{"compound": "Sr2RhZn3Ga4", "space_group": "P-4m2, No. 115", "method": "DFT (r2SCAN)", "average Bader volume per Sr atom [Å³]": 18.8, "average Bader volume per Rh atom [Å³]": 23.0, "average Bader volume per Zn atom [Å³]": 18.8, "average Bader volume per Ga atom [Å³]": 20.4}
{"compound": "Dy3Mn3Ga2Si", "space_group": "P-62m, No. 189", "method": "DFT (r2SCAN)", "average Bader volume per Dy atom [Å³]": 17.6, "average Bader volume per Mn atom [Å³]": 17.3, "average Bader volume per Ga atom [Å³]": 25.6, "average Bader volume per Si atom [Å³]": 23.7}
{"compound": "AuSb(PO4)2", "space_group": "C2/m, No. 12", "method": "DFT (r2SCAN)", "average Bader volume per Au atom [Å³]": 31.0, "average Bader volume per Sb atom [Å³]": 8.4, "average Bader volume per P atom [Å³]": 2.8, "average Bader volume per O atom [Å³]": 15.5}
{"compound": "Ni2Co3O8", "space_group": "P-1, No. 2", "method": "r2SCAN+U", "average Bader volume per Ni atom [Å³]": 8.8, "average Bader volume per Co atom [Å³]": 6.7, "average Bader volume per O atom [Å³]": 10.6}